First-principles data

HSE06 predicts that monoclinic boron phosphate (Cc, #9) has a theoretical direct band gap of 9.15 eV, a volumetric mass density of 2.71 g/cm³ and an energy above the lowest-energy combination of other phases of 7 meV/atom. Experimentally, BPO4 (high-cristobalite type, I-4) has a density of 2.76 g/cm³ (flotation).

PBEsol gives tetragonal Hf2Pd (I4/mmm, #139) (constrained to the Hf2Au lattice) a product of resistivity and electron mean free path in the ab plane of 14.27 10⁻¹⁶ Ω m² and a ρ0 × λ (∥ c) of 9.171 10⁻¹⁶ Ω m².

r²SCAN gives monoclinic Bi2RbS4Tl (C2, #5) a DOS effective mass of electrons mde of 0.53 m_0, an electron effective mass in the lightest direction of 0.32 m_0, an electron effective mass in the heaviest direction of 1.45 m_0, an energy separation to the next conduction band at the CBM of 0.27 eV, a hole density-of-states effective mass of 0.68 m_0 and a mh* along the lightest direction of 0.41 m_0.

PBE gives tetragonal CsPt4Zn2(001) surface (P4/mmm, #123) a surface energy γ of 0.22 J/m2.

rev-vdW-DF2 predicts that PbMg(CO3)2 (R-3) has a volumetric mass density of 4.96 g/cm³ and an energy above the lowest-energy combination of other phases of -1 meV/atom.

r²SCAN gives cubic Al2NiY6 (Fm-3m, #225) an E_form of -0.14 eV per atom.

r²SCAN gives hexagonal CdEuSi (P-6m2, #187) a cell volume per atom of 25.2 A^3/atom.

r2SCAN+U gives CrO (P4/mbm) a volumetric mass density of 5.08 g/cm³ and an energy above the lowest-energy combination of other phases of 156 meV/atom.